DFT results

| crystal | space group | functional | relative energy E<sub>rel</sub> (reference: P2/m ordering) [meV per atom] |
|---|---|---|---|
| AgCa<sub>2</sub>SbS<sub>4</sub> | Cmmm | DFT-r2SCAN | -76.39 |